Simulation summary

We ran PBEsol+DMFT on Pd2Co2Ni2Si2Ge (space group Pm, monoclinic) and found that its Sommerfeld coefficient γ is 19.143 mJ/(mol K²).
When FeN4 (space group P-1) is calculated with PBEsol+DMFT, the Sommerfeld coefficient γ is 5.480 mJ/(mol K²).
We ran PBEsol+DMFT on ScCoZn (space group Imma, orthorhombic) (-2% biaxial strain in the (100) plane) and found that its Sommerfeld coefficient γ is 5.781 mJ/(mol K²).
We ran PBEsol+DMFT on Zr2Ti2PbSn (space group I4mm) and found that its Sommerfeld coefficient γ is 21.588 mJ/(mol K²).
We ran PBEsol+DMFT on Ba2Cu3BiO6 (space group P4/mmm, tetragonal) (remark: doubtful: the run may have ended in a false, metastable or unconverged electronic or spin state) and found that its Sommerfeld coefficient γ is 38.24 mJ/(mol K²).
When LaRhIn2 (space group Cmcm) is calculated with PBEsol+DMFT, the Sommerfeld coefficient γ is 4.400 mJ/(mol K²).
We ran PBEsol+DMFT on Hf2FeCo6 (space group C2/m) (+3% biaxial strain in the (010) plane) and found that its Sommerfeld coefficient γ is 113.94 mJ/(mol K²).
We ran PBEsol+DMFT on VWBC (space group Pm, monoclinic) and found that its Sommerfeld coefficient γ is 5.896 mJ/(mol K²).